First-principles data

Compound  Space group  Method  Result
zirconium tungsten molybdenum oxide ZrWMoO₇  P-1  r²SCAN+rVV10  cell volume 471.2 Å³; number of formula units Z 4
CuGeF₆  R-3  SevenNet-0 (machine-learned potential)  cell volume (hexagonal axes) 299.3 Å³; number of formula units Z 3; volume per atom 12.47 Å³
In2GaAlN4  Pm  rSCAN  cell volume 105.4 Å³; number of formula units Z 1
GeCl₂  P-3  r²SCAN+rVV10  cell volume (9 atoms) 235.4 Å³
potassium bismuth zirconium oxide KBiZr₂O₆  I-42m  r²SCAN+rVV10  cell volume 272.7 Å³; number of atoms in the cell 20; volume per atom 13.63 Å³
SrPt2Zn5  Immm  r2SCAN meta-GGA  cell volume 298.2 Å³; number of atoms in the cell 16
Hf-Pt-Ag compound Hf₄Pt₃Ag  Pm  SevenNet-0 (machine-learned potential)  cell volume 154.1 Å³; number of formula units Z 1; volume per atom 19.27 Å³
Pd4Zn2CdSn  P4/mmm  HSE06 hybrid DFT  cell volume (Z = 1) 127.1 Å³
magnesium lanthanum telluride MgLa₂Te₄  R-3m  optB88-vdW  cell volume (hexagonal axes, Z = 3) 752.0 Å³; volume per atom 35.81 Å³
Hg₃Se₂Cl₂  I2₁3  r2SCAN meta-GGA  cell volume (Z = 4) 774.5 Å³
manganese aluminum silicide MnAlSi  P4/nmm  DFT (PBEsol)  cell volume (Z = 2) 81.92 Å³
iron iridium nickel silicide FeIr₃Ni₂Si₃  P3m1  DFT (PBEsol)  cell volume 121.7 Å³; number of formula units Z 1
CePO₄  P2₁/c  rev-vdW-DF2  cell volume 301.9 Å³; number of atoms in the cell 24
CdZn5S6  P3m1  Stillinger-Weber (force field)  cell volume 246.8 Å³; number of formula units Z 1
Sr₂Ca₂Sb₂S  I4/mmm  DFT-LDA  cell volume 431.0 Å³; number of atoms in the cell 14; volume per atom 30.78 Å³
silver bismuth selenide AgBiSe₂  P6₃mc  r²SCAN+rVV10  cell volume (8 atoms) 217.8 Å³; volume per atom 27.22 Å³